DFT results

According to PBEsol+DMFT, Co2PtSnGe in Amm2 (at 6 GPa) has an electronic heat capacity coefficient γ of 48.485 mJ/(mol K²).
At the PET-OMAD-S (machine-learned potential) level, RuRhAl2 in No. 123 shows an entropy at 298.15 K of 98.40 J/(mol K).
At the r²SCAN level, Sc7GeS5 in No. 63 shows an energy above hull of 15 meV/atom, a cohesive energy of 5.41 eV/atom, a states at Fermi level of 0.60 per eV per atom, an unenhanced Sommerfeld coefficient of 18.5 mJ/(mol K²) and a density of 3.77 g/cm³.
According to PBEsol+DMFT, W3Ti in No. 225 (at the lattice parameters of W3Mo) has an electronic heat capacity coefficient γ of 7.956 mJ/(mol K²).
At the PBEsol+DMFT level, HfVSe2Te2 in No. 164 shows an electronic heat capacity coefficient γ of 50.310 mJ/(mol K²).
According to r2SCAN+rVV10, NaTi3Bi5 in P6/mmm has an energy above hull of 42 meV/atom, a cohesive energy of 3.43 eV/atom, a states at Fermi level of 0.46 per eV per atom, an unenhanced Sommerfeld coefficient of 9.90 mJ/(mol K²), a density of 7.87 g/cm³ and a formation energy with spin-orbit coupling of -0.223 eV/atom.
According to r²SCAN, Ni6GeSe2 in I4mm has an energy above hull of 53 meV/atom, a cohesive energy of 4.33 eV/atom, a states at Fermi level of 0.44 per eV per atom, an unenhanced Sommerfeld coefficient of 9.45 mJ/(mol K²) and a density of 8.22 g/cm³.
At the a learned potential, harmonic, on a structure that the potential relaxed and DFT didn't level, AgIn2AlO5 in No. 187 shows a ratio of the lowest phonon gap's upper edge to its lower (1 if there is no gap) by a learned potential of 1, a zero-point energy by a learned potential of 67.8 meV per atom and a vibrational entropy at 298 K by a learned potential of 176.4 J/(mol K).
According to r²SCAN, CoPt4Cu2 in No. 65 has an energy above hull of 92 meV/atom, a cohesive energy of 5.11 eV/atom, a states at Fermi level of 0.69 per eV per atom, an unenhanced Sommerfeld coefficient of 11.34 mJ/(mol K²), a density of 16.59 g/cm³ and a formation energy with spin-orbit coupling of -0.069 eV/atom.
According to r²SCAN, Sc8CoGa3 in No. 186 has an energy above hull of 0.0 meV/atom, a cohesive energy of 4.29 eV/atom, a states at Fermi level of 0.13 per eV per atom, an unenhanced Sommerfeld coefficient of 3.7 mJ/(mol K²) and a density of 4.34 g/cm³.
At the PBEsol+DMFT level, La2NiLiSi4 in No. 38 shows an electronic heat capacity coefficient γ of 5.616 mJ/(mol K²).
At the PBEsol+DMFT level, SrRuSe3 in No. 62 shows an electronic heat capacity coefficient γ of 11.105 mJ/(mol K²).
At the GGA-PBEsol level, ordered Ga0.5Al0.5Sb in No. 122 (remark: doubtful: differences from other cells or methods may come from unequal k-meshes, smearings or other settings) shows a mean linear thermal expansion coefficient at 300 K of 4.635 10⁻⁶/K, a mean Grüneisen parameter at 300 K of 0.551 and an entropy at 298.15 K of 72.42 J/(mol K).
According to r²SCAN, ZnInCrS4 in No. 74 has an isochoric heat capacity (50 K) of 32.9 J/(mol K), an isochoric heat capacity (100 K) of 84.7 J/(mol K), an isochoric heat capacity (200 K) of 139.3 J/(mol K), an isochoric heat capacity (298 K) of 156.8 J/(mol K), an isochoric heat capacity (600 K) of 170.1 J/(mol K) and an isochoric heat capacity (1000 K) of 172.9 J/(mol K).
At the PBEsol+DMFT level, Hf2MnFe3 in No. 166 shows an electronic heat capacity coefficient γ of 36.276 mJ/(mol K²).
According to r2SCAN+rVV10, amorphous hafnium zirconium lutetium silicon oxynitride (Hf0.51Zr0.29Lu0.12Si0.08O1.203N0.491) (remark: a learned potential made the glass) has a vibrational entropy at 300 K of 2.42 k_B per atom and a zero-point energy of 69.5 meV/atom.
According to r²SCAN, Y2Ru4IrB4 in No. 69 has an energy above hull of 13 meV/atom, a cohesive energy of 6.56 eV/atom, a states at Fermi level of 0.53 per eV per atom, an unenhanced Sommerfeld coefficient of 13.8 mJ/(mol K²), a density of 9.03 g/cm³ and a formation energy with spin-orbit coupling of -0.618 eV/atom.
At the r²SCAN level, VCrMnGe in No. 216 shows an energy above hull of 77 meV/atom, a cohesive energy of 3.97 eV/atom, a states at Fermi level of 0.51 per eV per atom, an unenhanced Sommerfeld coefficient of 4.80 mJ/(mol K²) and a density of 7.74 g/cm³.
According to r²SCAN, PtAl with Ni substituted for 1 of the 12 Pt atoms has a volume change on forming from the elements of -6.94 %, a heat of formation of -1.07 eV/atom and an energy above competing phases of 0.0044 eV/atom.
According to PBEsol+DMFT, TiFe4Ir in No. 216 (under uniaxial strain of +2.4% in the [001] direction) has an electronic heat capacity coefficient γ of 116.70 mJ/(mol K²).
According to PBEsol+DMFT, the NiCu2 (10-10) surface in No. 164 (film 10.8 angstroms in thickness) has an electronic heat capacity coefficient γ of 9.708 mJ/(mol K²).
At the r²SCAN level, MgP2 in Pna21 shows a lowest optical phonon at the zone centre (negative if imaginary) of 68.71 cm⁻¹, a mean linear thermal expansion coefficient at 300 K of 3.208 10⁻⁶/K, a mean Grüneisen parameter at 300 K of 0.374, a heat capacity at constant pressure at 300 K of 63.69 J/(mol K) and an entropy at 298.15 K of 71.28 J/(mol K).
According to r²SCAN, TlBS2 in No. 166 has an isochoric heat capacity (50 K) of 30.0 J/(mol K), an isochoric heat capacity (100 K) of 46.4 J/(mol K), an isochoric heat capacity (200 K) of 68.4 J/(mol K), an isochoric heat capacity (298 K) of 80.4 J/(mol K), an isochoric heat capacity (600 K) of 93.6 J/(mol K) and an isochoric heat capacity (1000 K) of 97.2 J/(mol K).
According to r²SCAN, CoCu3Be4 in No. 123 has an energy above hull of 6 meV/atom, a cohesive energy of 4.10 eV/atom, a states at Fermi level of 0.24 per eV per atom, an unenhanced Sommerfeld coefficient of 4.56 mJ/(mol K²) and a density of 6.39 g/cm³.
According to GGA-PBEsol, pyrite-type Ir3Te8 in No. 148 has a lowest optical phonon at the zone centre (negative if imaginary) of 59.20 cm⁻¹, a mean linear thermal expansion coefficient at 300 K of 8.349 10⁻⁶/K, a mean Grüneisen parameter at 300 K of 1.178, a heat capacity at constant pressure at 300 K of 269.5 J/(mol K) and an entropy at 298.15 K of 433.3 J/(mol K).
According to r2SCAN+rVV10, BiP in No. 12 has an energy above hull of 80 meV/atom, a cohesive energy of 2.97 eV/atom, a states at Fermi level of 0.22 per eV per atom, an unenhanced Sommerfeld coefficient of 1.02 mJ/(mol K²), a density of 6.90 g/cm³ and a formation energy with spin-orbit coupling of 0.095 eV/atom.
At the r²SCAN level, NiSi3P4 in No. 121 shows an isochoric heat capacity (50 K) of 19.2 J/(mol K), an isochoric heat capacity (100 K) of 62.4 J/(mol K), an isochoric heat capacity (200 K) of 128.8 J/(mol K), an isochoric heat capacity (298 K) of 160.8 J/(mol K), an isochoric heat capacity (600 K) of 188.0 J/(mol K) and an isochoric heat capacity (1000 K) of 195.2 J/(mol K).
At the r2SCAN+rVV10 level, LiLaSb2 in No. 129 shows an energy above hull of 0.0 meV/atom, a cohesive energy of 3.92 eV/atom, a states at Fermi level of 0.20 per eV per atom, an unenhanced Sommerfeld coefficient of 1.88 mJ/(mol K²), a density of 6.10 g/cm³ and a formation energy with spin-orbit coupling of -1.068 eV/atom.
At the r2SCAN+rVV10 level, amorphous Si85C15 at 2.364 g/cm³ (remark: a learned potential made the glass) shows a vibrational entropy at 300 K of 2.16 k_B per atom and a zero-point energy of 68.6 meV/atom.
At the r²SCAN level, La2PdPt4Al3 in No. 115 shows an energy above hull of 81 meV/atom, a cohesive energy of 5.65 eV/atom, a states at Fermi level of 0.40 per eV per atom, an unenhanced Sommerfeld coefficient of 9.3 mJ/(mol K²), a density of 10.66 g/cm³ and a formation energy with spin-orbit coupling of -1.087 eV/atom.
According to r²SCAN, YbPdIn in No. 189 has an energy above hull of 0.0 meV/atom, a cohesive energy of 3.67 eV/atom, a states at Fermi level of 0.94 per eV per atom, an unenhanced Sommerfeld coefficient of 6.63 mJ/(mol K²), a density of 10.01 g/cm³ and a formation energy with spin-orbit coupling of -0.841 eV/atom.
According to r²SCAN, Y8P3SeS4 in No. 166 has an energy above hull of 8 meV/atom, a cohesive energy of 5.74 eV/atom, a states at Fermi level of 0.29 per eV per atom, an unenhanced Sommerfeld coefficient of 11.0 mJ/(mol K²) and a density of 4.73 g/cm³.